Simulation summary

DFT (r2SCAN) gives Heusler Rh2CuSn (Fm-3m) a ρ(300 K) of 4.8 uOhm cm.
DFT (r2SCAN) predicts that AlHf2Si (Amm2, orthorhombic) has a volume per atom of 18.0 Å^3/atom.
hybrid DFT (HSE06) predicts that K2NiF4-type Ca2SiO4 (I4/mmm, tetragonal) (+2% biaxial strain in the (100) plane) has a calculated minimum direct band gap of 6.874 eV, an E_strain of 8.316 meV/atom and an average in-plane stress (tensile positive) of 6.080 GPa.
r²SCAN+rVV10 predicts that amorphous Hf58Sr31Ta11 oxide (remark: a learned potential made the glass) has a ρ of 7.72 g/cc.
DFT (LDA) predicts that Sn2Ge3Si3 (Amm2, orthorhombic) has a ΔEf of 0.09 eV per atom.
r²SCAN+rVV10 gives Heusler SnMnNi2 a spin magnetic moment of Ni of 0.29 μ_B and a spin magnetic moment of Mn of 3.82 μ_B.
DFT (LDA) predicts that CdPbTe2 (R3m, rhombohedral) has a me* of 0.39 m₀.
DFT (r2SCAN) gives CuZrMg2 (P4/mmm, tetragonal) a volume per atom of 18.7 Å^3/atom.